First-principles data

formula; symmetry; system; functional; mean transverse strain [%]
AsB2Sb; R3m; +3% uniaxial strain along [0001]; PBEsol; -0.334
shandite-type Ni3Sn2S2; R-3m; +1.2% uniaxial strain along [0001]; PBEsol; -0.397
rhombohedral Sb; R-3m; +0.5% uniaxial strain along [1-100]; PBEsol; -0.188
CuS2Sc; P3m1; +1.6% uniaxial strain along [0001]; PBEsol; -0.426
LaCo2B2; I4/mmm; +3% uniaxial strain along [001]; PBEsol; -0.620
hexagonal GaInO3; -; +1.6% uniaxial strain along [0001]; PBEsol; -0.467
B2NP; P3m1; +1.6% uniaxial strain along [1-100]; PBEsol; -0.224